Within DFT-PBE, AgAsO3 [R3m] is found to have a unit-cell volume (hexagonal axes) of 252.2 Å³ and a number of atoms in the cell of 15.

I6PaTi [P-31m, No. 162] was studied in r²SCAN+U+rVV10, where its unit cell volume equals 331.0 Å³ and its number of formula units Z equals 1.